Compound; Symmetry; System; Method; Result; experiment
wurtzite GaP; P6_3mc; -1.5% isotropic strain within the (10-10) plane; r²SCAN+D3(BJ)-ATM; ε(0) 10.8; unstrained GaP (cubic, F-43m): static permittivity 11.1
Al3Ti; Pmmm; -; PBEsol+DMFT; "max. long-lived d moment (PM state) 0.165 Bohr magnetons; highest instantaneous on-site magnetic moment of the d electrons 1.660 Bohr magnetons; mass enhancement m*/m 1.136"; -
InZrHf; P4/nmm; (110) biaxial strain, ε∥ = -3.6%, ε⊥ = 0; r²SCAN; frequency of the lowest Γ-point optical mode (negative values denote imaginary frequencies) 75.65 cm^-1; -
MoCoSr2O6(20-1) slab; C2/m; top layer half a layer of Co, then O; r²SCAN+U; Δz of surface Co (positive away from the slab center) -0.59 Å; -
Ti3PtBe8; R3m; -; r²SCAN; resistivity–mean free path product along the worst axis 86.9 ×10⁻¹⁶ Ω m²; -
CdLi2K3F9; P-3m1; -; r²SCAN; "magnetization 0.12 T; spin polarization ratio at the Fermi level -100 %"; -
Fe2VB4(011) slab; Immm; top layer Fe, then B and, on the other side, top layer V, then Fe; r²SCAN; "mean surface excess energy per unit area 3.32 J/m²; azimuthally averaged mean surface stress (tensile > 0) 0.7 N/m"; -
MgCr2F12; P-1; -; r²SCAN+rVV10; "energy barrier for interlayer sliding 6.32 meV Å⁻²; sliding barrier ΔE_slide (larger value if there are two inequivalent gaps) 6.32 meV Å⁻²"; -
Mg2IrSi2; P4/mbm; -; r²SCAN; formation energy from the elements -0.50 eV/atom; -
Ir2Sc2O7; Fd-3m; 193Ir Mössbauer resonance; r²SCAN; iridium isomer shift referenced to metallic iridium -0.73 mm/s; -
Ru2CoTa; P4/mmm; -; r²SCAN; formation energy from the elements -0.17 eV/atom; -
YBaGe4N7; P6_3mc; n-type carriers; HSE06 with spin–orbit coupling; "900 K Seebeck coefficient when doped to 1e+18 carriers per cubic centimeter -472 uV/K; 900 K Seebeck coefficient when doped to 1e+19 carriers per cubic centimeter -278 uV/K; 900 K Seebeck coefficient when doped to 1e+20 carriers per cubic centimeter -113 uV/K"; -